Calculated properties

Task: estimate the r²SCAN result for BaMg2Au4Zn [R-3m].
Answer: unscreened free-carrier plasma energy ħω_p 4.62 eV, lowest of the three principal unscreened plasma energies 2.70 eV, plasmonic quality factor −ε_1/ε_2 at 633 nm 0.46, α_s (opaque sample) 32 %, luminous transmittance T_lum for a 10 nm thin film 19 % and spectral width of the indefinite-permittivity range 0.00 eV

Q: What does r²SCAN give for Hf5MoRu4 [P4/mmm]?
A: The unscreened free-carrier plasma energy ħω_p is 4.54 eV, the lowest of the three principal unscreened plasma energies is 3.39 eV, the first (lowest) plasmon energy is 13.03 eV, the α_s (opaque sample) is 45 %, the luminous transmittance T_lum for a 10 nm thin film is 21 % and the spectral width of the indefinite-permittivity range is 0.00 eV.

Q: What does r²SCAN give for Mg6InSn [P4/mmm]?
A: The unscreened free-carrier plasma energy ħω_p is 7.04 eV, the lowest of the three principal unscreened plasma energies is 6.82 eV, the first (lowest) plasmon energy is 11.91 eV, the plasmonic quality factor −ε_1/ε_2 at 633 nm is 0.81, the α_s (opaque sample) is 23 % and the luminous transmittance T_lum for a 10 nm thin film is 14 %.

Q: What does r²SCAN give for Hf4BC2 [Cmcm]?
A: The unscreened free-carrier plasma energy ħω_p is 3.03 eV, the lowest of the three principal unscreened plasma energies is 2.35 eV, the first (lowest) plasmon energy is 19.93 eV, the α_s (opaque sample) is 50 %, the luminous transmittance T_lum for a 10 nm thin film is 29 % and the spectral width of the indefinite-permittivity range is 0.00 eV.

Q: What does r²SCAN give for NdPdSn [P-62m]?
A: The unscreened free-carrier plasma energy ħω_p is 2.51 eV, the lowest of the three principal unscreened plasma energies is 2.14 eV, the first (lowest) plasmon energy is 13.34 eV, the onset of interband transitions is 0.36 eV, the α_s (opaque sample) is 47 % and the luminous transmittance T_lum for a 10 nm thin film is 26 %.

Q: What does r²SCAN give for HfRh6SiP3 [P-6]?
A: The unscreened free-carrier plasma energy ħω_p is 2.12 eV, the lowest of the three principal unscreened plasma energies is 1.58 eV, the first (lowest) plasmon energy is 22.44 eV, the α_s (opaque sample) is 48 %, the luminous transmittance T_lum for a 10 nm thin film is 20 % and the spectral width of the indefinite-permittivity range is 0.00 eV.

Task: estimate the r²SCAN result for MgPd5Pt2 [Pbam].
Answer: unscreened free-carrier plasma energy ħω_p 4.25 eV, lowest of the three principal unscreened plasma energies 3.86 eV, plasmonic quality factor −ε_1/ε_2 at 633 nm 0.73, α_s (opaque sample) 27 %, luminous transmittance T_lum for a 10 nm thin film 21 % and spectral width of the indefinite-permittivity range 0.00 eV

Task: estimate the r²SCAN result for Sc8GeAs3Se4 [R-3m].
Answer: unscreened free-carrier plasma energy ħω_p 4.16 eV, lowest of the three principal unscreened plasma energies 3.95 eV, first (lowest) plasmon energy 17.85 eV, α_s (opaque sample) 61 %, luminous transmittance T_lum for a 10 nm thin film 44 % and spectral width of the indefinite-permittivity range 0.00 eV

Q: What does r²SCAN give for Hf4GaC2As [P-6m2]?
A: The unscreened free-carrier plasma energy ħω_p is 4.32 eV, the lowest of the three principal unscreened plasma energies is 2.26 eV, the first (lowest) plasmon energy is 19.98 eV, the α_s (opaque sample) is 49 %, the luminous transmittance T_lum for a 10 nm thin film is 32 % and the spectral width of the indefinite-permittivity range is 0.00 eV.

Task: estimate the r²SCAN result for Y2Au6Al3 [R-3c].
Answer: unscreened free-carrier plasma energy ħω_p 2.94 eV, lowest of the three principal unscreened plasma energies 2.71 eV, first (lowest) plasmon energy 12.06 eV, plasmonic quality factor −ε_1/ε_2 at 633 nm 0.42, α_s (opaque sample) 40 % and luminous transmittance T_lum for a 10 nm thin film 32 %

Q: What does r²SCAN give for ScRhZn [P-62m]?
A: The unscreened free-carrier plasma energy ħω_p is 3.05 eV, the lowest of the three principal unscreened plasma energies is 2.94 eV, the first (lowest) plasmon energy is 12.15 eV, the α_s (opaque sample) is 41 %, the luminous transmittance T_lum for a 10 nm thin film is 28 % and the spectral width of the indefinite-permittivity range is 0.00 eV.

Q: What does r²SCAN give for Pt2MnAl [P4/mmm]?
A: The unscreened free-carrier plasma energy ħω_p is 3.76 eV, the lowest of the three principal unscreened plasma energies is 3.51 eV, the first (lowest) plasmon energy is 16.84 eV, the plasmonic quality factor −ε_1/ε_2 at 633 nm is 0.05, the α_s (opaque sample) is 41 % and the luminous transmittance T_lum for a 10 nm thin film is 22 %.